First-principles data

Crystal & Symmetry & Functional & Remark & Formation energy [eV per atom] & experimental value \\
\hline
AuBa$_2$P & I4$_1$/amd, tetragonal & r2SCAN+rVV10 & - & -0.97 & - \\
AgCN (silver cyanide) & P6mm, hexagonal & optB88-vdW & doubtful: it relaxed to a cell whose proportions differ from the given one's by over 8% & 0.39 & AgCN (R3m): formation enthalpy = 33.8 kcal/mol, or 0.489 eV/atom (298 K) \\
Bi$_2$Li$_3$Rh$_2$ & R$\bar{3}$m, rhombohedral & DFT (r2SCAN) & - & -0.41 & - \\
CuFeInTi & F$\bar{4}$3m, cubic & PET-OMat-S (machine-learned potential) & not the ground state & -0.04 & - \\
Sn2Ge3 & Imma & DFT (r2SCAN) & - & 0.06 & - \\
BeMg$_2$SSe$_2$ & Imm2, orthorhombic & DFT (r2SCAN) & - & -1.29 & - \\
CdMg$_2$S$_3$SeZn & P4/mmm, tetragonal & AM05 & - & -0.89 & - \\
ErHOSe & P2$_1$3, cubic & r2SCAN+rVV10 & - & -2.21 & - \\
LaMg2Co9 & R-3m & DFT (r2SCAN) & - & 0.04 & - \\
MoO$_{12}$Sc$_6$ & R$\bar{3}$, rhombohedral & DFT (r2SCAN) & - & -3.49 & - \\
BaGaSnZn$_2$ & I4mm, tetragonal & hybrid DFT (HSE06) & - & -0.42 & - \\
B$_2$Co$_2$Sm & I4/mmm, tetragonal & r2SCAN+rVV10 & - & -0.50 & - \\
Rb2OsCl5F & I4mm & r2SCAN+rVV10 & - & -1.68 & - \\
MgP$_2$Sn$_2$ & Cmc2$_1$, orthorhombic & DFT (r2SCAN) & doubtful: it includes the strain energy of another functional's geometry & -0.21 & - \\
InAl8 & I4/mmm & DFT (r2SCAN) & - & 0.09 & - \\
BiPtTe & Pmn2$_1$, orthorhombic & hybrid DFT (HSE06) & - & -0.43 & - \\